At the r2SCAN level, Al2Cu2HfMgPd2 (space group #115) shows a V/N of 15.1 Å^3/atom.
At the r2SCAN level, Ag2In2LaMg2 (space group #166) shows an elastic constant C11 of 115 GPa, an elastic constant C12 of 41.3 GPa, an elastic constant C13 of 32.4 GPa, an elastic constant C33 of 85.3 GPa, an elastic constant C44 of 25.2 GPa and an elastic constant C14 of 20.1 GPa.
According to PBEsol+DMFT, Mo2SSeTe2 (space group P3m1) has a largest long-lived d-shell local moment in the paramagnetic state of 0.092 μ_B, a maximum short-time (τ = 0) d-shell moment of 1.766 μ_B and a quasiparticle mass enhancement of 1.077.
According to PBEsol, NOP (space group #145) (remark: without LO-TO splitting) has a highest optical phonon frequency at Γ of 1308 1/cm.
According to r2SCAN, the 3C-SiC(110)/ScPd3 interface has a specific interface energy γi of 1.82 J m⁻².
According to PET-OMAD-S (machine-learned potential), MgRh4Al3 (space group Cmmm) has a formation enthalpy of -0.98 eV atom⁻¹.
At the r²SCAN+rVV10 level, S4Sr2Th (space group #55) shows a theoretical minimum vertical gap between the valence and conduction bands of 3.02 eV and a theoretical band gap in the presence of spin-orbit coupling of 2.86 eV.
At the r²SCAN with HSE06 band edges level, N replacing O in GeIn7IrO8 (space group #216) (16e (0.88, 0.88, 0.88), under optimal growth conditions for forming this defect) shows a formation energy with the Fermi level at midgap of 1.90 eV.